First-principles data

Ba2HfMoO6 (I4/mmm) by r2SCAN+U → Pugh's ductility index (B/G) 1.84, longitudinal sound velocity vL 6.26 km/s, vt 3.51 km/s, average speed of sound 3.91 km/s, ΘD 481 K, theoretical minimum κL 1.3 W/m·K
Ta6NbRu5 (Immm) by r2SCAN meta-GGA → modulus of rigidity (G) 92.4 GPa, modulus of elasticity in tension 248 GPa, Poisson's ratio 0.34, volumetric mass density 14.6 g/cm3, K 256 GPa, Ranganathan–Ostoja-Starzewski anisotropy index 0.19
DyIrSi3 (I4mm), valence-band holes by HSE06 hybrid DFT → absolute Seebeck coefficient S(T = 900 K) at doping level N = 1e+18 cm⁻³ 5 uV/K, absolute Seebeck coefficient S(T = 900 K) at doping level N = 1e+19 cm⁻³ 5 uV/K, absolute Seebeck coefficient S(T = 900 K) at doping level N = 1e+20 cm⁻³ 5 uV/K, absolute Seebeck coefficient S(T = 900 K) at doping level N = 1e+21 cm⁻³ 4 uV/K
Sc2CuAs (P21/m) by r2SCAN meta-GGA → bare Drude plasma energy 2.95 eV, unscreened plasma energy (minimum over polarisation directions) 2.38 eV, position of the lowest plasmon resonance 15.55 eV, solar absorptance αs (opaque) 54 %, visible light transmission (VLT) through a 10 nm film 41 %, spectral width of the hyperbolic regime 0.00 eV
Ag2BiInS4 (Pmn2_1), 300 K by r2SCAN+rVV10 → third-order anharmonic force in classically sampled thermal configurations as a percent of the harmonic force 25, % of heat-carrying phonon scattering from 4ph processes 24, off-diagonal contribution to lattice thermal conductivity in percent 34
K2FeNp3O12 (P-1) by r2SCAN+U → magnitude of the Fe spin magnetic moment with spin-orbit coupling 3.95 μ_B, net spin magnetisation including spin-orbit coupling 6.89 μB per formula unit
K2ZrSnTe4 (P2/m) by r2SCAN+rVV10 → average atomic basin volume of potassium from Bader analysis 22.5 Å³, average atomic basin volume of zirconium from Bader analysis 15.9 Å³, average atomic basin volume of tin from Bader analysis 24.5 Å³, average atomic basin volume of tellurium from Bader analysis 46.4 Å³
2H-NbS2 (P63/mmc), C substituting for S, 1 in 16 by r2SCAN+rVV10 → ΔE_sub 2.88 eV
ordered InAs0.75P0.25 (Pmm2), tin-on-indium substitution, Wyckoff position 1a at (0, 0, 0), chemical potentials most favourable to the defect by r2SCAN+rVV10 with HSE06 band edges → E_f(q = +1, EF = E_VBM) -0.56 eV, E_f(q = 0, EF = E_VBM) 0.07 eV
Te in place of Ge at the interface of NiGe(001) on Ge(001), 1.03×10¹⁴ per cm² by r2SCAN meta-GGA (remark: the contact is strongly strained; the reference site may not be converged; an idealized interface; this method failed its lab check) → energy change on moving the impurity from bulk germanium to the interface -2.45 eV, bulk-to-interface segregation energy ΔE_seg (NiGe bulk reference) -1.31 eV, site energy inside NiGe with respect to that inside Ge -1.14 eV
ThGeTe (I4/mmm) by r2SCAN+rVV10 → bare Drude plasma energy 3.37 eV, unscreened plasma energy (minimum over polarisation directions) 1.68 eV, position of the lowest plasmon resonance 1.22 eV, width of the transparent window on the high-energy side of the plasmon 0.00 eV, solar absorptance αs (opaque) 55 %, visible light transmission (VLT) through a 10 nm film 35 %
La2Ag2O2SeS (P4mm), holes by HSE06 + spin-orbit coupling → absolute Seebeck coefficient S(T = 600 K) at doping level N = 1e+18 cm⁻³ 601 uV/K, absolute Seebeck coefficient S(T = 600 K) at doping level N = 1e+19 cm⁻³ 405 uV/K, absolute Seebeck coefficient S(T = 600 K) at doping level N = 1e+20 cm⁻³ 226 uV/K, absolute Seebeck coefficient S(T = 600 K) at doping level N = 1e+21 cm⁻³ 92 uV/K
HfZr8 (P6/mmm) by r2SCAN meta-GGA (remark: metallic, and in good metals electrons carry most of the heat) → Pugh's ductility index (B/G) 1.85, longitudinal sound velocity vL 4.85 km/s, vt 2.72 km/s, average speed of sound 3.02 km/s, ΘD 317 K, theoretical minimum κL 0.71 W/m·K
amorphous silicon-nitrogen-oxygen (36.4 at.% Si, 18.2 at.% N and 45.5 at.% O), fluorine interstitial, mean across sites, Fermi energy at the valence band edge, with molecular F2 as the reference state by r2SCAN meta-GGA (remark: the same calculation in HSE06 failed its lab check in oxides; a learned potential made the glass) → ΔEf (charge state 0) -1.70 eV, ΔEf (charge state -1) -0.94 eV
Tl2MnBr4Cl (P4/mmm) by r2SCAN+U+rVV10 → 6s-projected electron count per Tl site in the occupied bands 2.0, occupied Tl 6s band centre relative to EF -3.75 eV, 6p-projected electron count per Tl site in the occupied bands 0.8, 3d-projected electron count per Mn site in the occupied bands 5.1, occupied Mn 3d band centre relative to EF -4.05 eV, 4p-projected electron count per Br site in the occupied bands 5.4
Tl2Ce2USe6 (C2/m) by r2SCAN+rVV10 → convex hull distance ΔE_hull 50 meV atom⁻¹, crystal binding energy relative to isolated atoms 4.77 eV atom⁻¹, volumetric mass density 6.44 g/cm3, E_form (SOC) -1.505 eV atom⁻¹
Y3CuZn2Al3 (P-62m) by HSE06 hybrid DFT → E_f -0.53 eV atom⁻¹
Ga4TiO8 (C2/m), 300 K by r2SCAN meta-GGA → third-order anharmonic force in classically sampled thermal configurations as a percent of the harmonic force 15, % of heat-carrying phonon scattering from 4ph processes 12, off-diagonal contribution to lattice thermal conductivity in percent 5
Lu2MgFeO6 (P-1) by HSE06 hybrid DFT → maximum absolute site-projected moment within Fe spheres 3.25 μ_B, maximum absolute site-projected moment within O spheres 0.12 μ_B
Ta3W4Mo (R3), neutral molybdenum vacancy, 32-atom supercell by r2SCAN meta-GGA → average outward displacement of the defect's nearest neighbors 0.020 Å, max. displacement of host atoms 0.080 Å
titanium monoaluminide (Cm) by r2SCAN meta-GGA → density of states N(E) averaged over approximately EF ± 0.2 eV 0.463 states/eV per atom, free-carrier plasma energy averaged over all directions 3.384 eV, direction-averaged ρλ 17.59 10⁻¹⁶ Ω m²
Pb2DyTaO6 (P21/c), temperature: 300 by r2SCAN meta-GGA → max. principal κL (300 K, BTE, r2SCAN) 1.20 W/m·K, average LTC at room temperature excluding isotope scattering, from r2SCAN Boltzmann transport calculations 1.06 W/m·K, 4ph scattering rate Γ_4ph normalised by the total rate for heat-carrying modes at room temperature (BTE with r2SCAN force constants) 21.1 %, r2SCAN BTE mean free path Λ50 at 50% thermal conductivity accumulation at room temperature 8.2 nm, BTE-calculated LTC along the a axis at room temperature using r2SCAN 1.16 W/m·K, phonon thermal conductivity along b at room temperature from r²SCAN Boltzmann transport calculations 0.91 W/m·K
trigonal BaSb2O6(10-12)/triclinic HfZrO4(001) [baddeleyite (001)] junction by r2SCAN+rVV10 → work of separation per unit area 1.61 J m⁻², minimum interfacial distance 1.99 Å, interfacial dipole shift 1.21 eV
CsRb2Au3As2 (C2/m) by HSE06 hybrid DFT → computed bandgap energy 1.72 eV